DFT results

compound & symmetry & method & cell volume [Å³] & number of formula units Z \\
\hline
NiIn2GeO6 & P1, no. 1 & r2SCAN+U & 457.6 & 4 \\